{"compound": "tetragonal La₂ScSn₂", "space_group": "P4/mbm, No. 127", "method": "DFT-r2SCAN", "site-projected magnetic moment of La [μ_B]": 0.05, "site-projected magnetic moment of Sc [μ_B]": 0.20}
{"compound": "monoclinic Na₃LaNp₂Se₆", "space_group": "C2/m, No. 12", "method": "r2SCAN+rVV10", "site-projected magnetic moment of La [μ_B]": 0.03, "site-projected magnetic moment of Np [μ_B]": 3.72}
{"compound": "tetragonal Zr₂MnRh", "space_group": "P4/mmm, No. 123", "method": "DFT-r2SCAN", "site-projected magnetic moment of Zr [μ_B]": -0.41, "site-projected magnetic moment of Mn [μ_B]": 3.18, "site-projected magnetic moment of Rh [μ_B]": 0.31}
{"compound": "TlCoPaSe3", "space_group": "Cmcm", "method": "r2SCAN+rVV10", "site-projected magnetic moment of Co [μ_B]": 1.83, "site-projected magnetic moment of Pa [μ_B]": -0.66}
{"compound": "Ca2NpMoO6", "space_group": "P21/c", "method": "r2SCAN+U", "site-projected magnetic moment of Np [μ_B]": 2.00, "site-projected magnetic moment of Mo [μ_B]": 1.67}
{"compound": "triclinic K₂NpPuBr₈", "space_group": "P1̄, No. 2", "method": "r2SCAN+rVV10", "site-projected magnetic moment of Np [μ_B]": 3.74, "site-projected magnetic moment of Pu [μ_B]": 4.79}
{"compound": "tetragonal Ni₃Rh₄Ge", "space_group": "I4/mmm, No. 139", "method": "DFT-r2SCAN", "site-projected magnetic moment of Rh [μ_B]": 0.69, "site-projected magnetic moment of Ge [μ_B]": -0.04}
{"compound": "Y2C", "space_group": "Fd-3m", "method": "DFT-r2SCAN", "site-projected magnetic moment of Y [μ_B]": 0.04}
{"compound": "tetragonal Ti₄NiZn₅", "space_group": "P4/mmm, No. 123", "method": "DFT-r2SCAN", "site-projected magnetic moment of Ni [μ_B]": 0.14}
{"compound": "tetragonal SrLaBi", "space_group": "P4/nmm, No. 129", "method": "r2SCAN+rVV10", "site-projected magnetic moment of Sr [μ_B]": 0.04, "site-projected magnetic moment of La [μ_B]": -0.10}
{"compound": "orthorhombic Cs₂CuCrSe₄", "space_group": "Fddd, No. 70", "method": "r2SCAN+rVV10", "site-projected magnetic moment of Cu [μ_B]": -0.13, "site-projected magnetic moment of Cr [μ_B]": 1.53, "site-projected magnetic moment of Se [μ_B]": -0.08}
{"compound": "EuB2O4", "space_group": "Pbcn", "method": "DFT-r2SCAN", "site-projected magnetic moment of Eu [μ_B]": 6.76}
{"compound": "Cu2Ti3Nb(PO4)6", "space_group": "R3", "method": "r2SCAN+U", "site-projected magnetic moment of Nb [μ_B]": 0.04}
{"compound": "orthorhombic NbFeB", "space_group": "Pnma, No. 62", "method": "DFT-r2SCAN", "site-projected magnetic moment of Nb [μ_B]": -0.06, "site-projected magnetic moment of Fe [μ_B]": 2.06, "site-projected magnetic moment of B [μ_B]": -0.05}
{"compound": "tetragonal Ag₄PuF₁₀", "space_group": "I4/m, No. 87", "method": "DFT-r2SCAN", "site-projected magnetic moment of Ag [μ_B]": -0.32, "site-projected magnetic moment of Pu [μ_B]": 3.50}
{"compound": "monoclinic Li₂ScTiS₄", "space_group": "P2/m, No. 10", "method": "DFT-r2SCAN", "site-projected magnetic moment of Sc [μ_B]": 0.04, "site-projected magnetic moment of Ti [μ_B]": 0.75}
{"compound": "monoclinic RaVF₆", "space_group": "C2/m, No. 12", "method": "r2SCAN+U", "site-projected magnetic moment of V [μ_B]": 0.78}
{"compound": "orthorhombic MnUTe₃", "space_group": "Cmcm, No. 63", "method": "r2SCAN+rVV10", "site-projected magnetic moment of Mn [μ_B]": 4.28, "site-projected magnetic moment of U [μ_B]": 2.47}
{"compound": "ScNi2Pd", "space_group": "P4/mmm", "method": "DFT-r2SCAN", "site-projected magnetic moment of Sc [μ_B]": -0.08, "site-projected magnetic moment of Ni [μ_B]": 0.36, "site-projected magnetic moment of Pd [μ_B]": 0.07}
{"compound": "trigonal CeMgInCl₆", "space_group": "P3̄1c, No. 163", "method": "r2SCAN+U", "site-projected magnetic moment of Ce [μ_B]": 0.99}
{"compound": "triclinic C₃₂H₁₆CuF₁₂N₈Sb₂", "space_group": "P1̄, No. 2", "method": "r2SCAN+rVV10", "site-projected magnetic moment of Cu [μ_B]": 0.61}
{"compound": "ScNi4Ir", "space_group": "F-43m", "method": "DFT-r2SCAN", "site-projected magnetic moment of Sc [μ_B]": -0.14, "site-projected magnetic moment of Ni [μ_B]": 0.60, "site-projected magnetic moment of Ir [μ_B]": 0.44}
{"compound": "triclinic NaCeCl₄", "space_group": "P1̄, No. 2", "method": "r2SCAN+U", "site-projected magnetic moment of Ce [μ_B]": 0.98}
{"compound": "USb", "space_group": "R-3m", "method": "r2SCAN+rVV10", "site-projected magnetic moment of U [μ_B]": 2.62, "site-projected magnetic moment of Sb [μ_B]": -0.10, "measured": "USb (NaCl type, Fm-3m): ordered moment = 2.82 μB (for U, extrapolated to 0 K, neutron diffraction)"}
{"compound": "rhombohedral K₃Ce₃SnSe₈", "space_group": "R3̄m, No. 166", "method": "r2SCAN+rVV10", "site-projected magnetic moment of Ce [μ_B]": 0.86}
{"compound": "cubic YCu₃Pt₄O₁₂", "space_group": "Im3̄, No. 204", "method": "DFT-r2SCAN", "site-projected magnetic moment of Cu [μ_B]": 0.54, "site-projected magnetic moment of Pt [μ_B]": -0.04, "site-projected magnetic moment of O [μ_B]": 0.06}
{"compound": "orthorhombic RbVCl₅", "space_group": "Imm2, No. 44", "method": "r2SCAN+U+rVV10", "site-projected magnetic moment of V [μ_B]": 0.94}
{"compound": "trigonal KAgNpBr₆", "space_group": "P3̄1c, No. 163", "method": "r2SCAN+rVV10", "site-projected magnetic moment of Np [μ_B]": 2.98}
{"compound": "Cu3Cr4S8", "space_group": "R3m", "method": "DFT-r2SCAN", "site-projected magnetic moment of Cu [μ_B]": -0.10}
{"compound": "tetragonal ordered W₀.₅Mo₀.₅Cr", "space_group": "P4/mmm, No. 123", "method": "DFT-r2SCAN", "site-projected magnetic moment of W [μ_B]": -0.21, "site-projected magnetic moment of Mo [μ_B]": -0.28, "site-projected magnetic moment of Cr [μ_B]": 0.43}
{"compound": "rhombohedral Li₃SrFeN₃", "space_group": "R3̄, No. 148", "method": "DFT-r2SCAN", "site-projected magnetic moment of Fe [μ_B]": 2.17, "site-projected magnetic moment of N [μ_B]": 0.09}
{"compound": "rhombohedral SrRhF₆", "space_group": "R3̄, No. 148", "method": "DFT-r2SCAN", "site-projected magnetic moment of Rh [μ_B]": 0.58}